With the study of adsorption in HSE06+D4 (starting from r²SCAN's structures), we obtain for the (100) surface of GdMnO3 (space group Pnma) an E_ads of H2O (HSE06+D4) of -1.09 eV, an E_ads of NH3 (HSE06+D4) of -1.15 eV and a HSE06+D4 adsorption energy difference (H2O minus NH3) of 0.06 eV.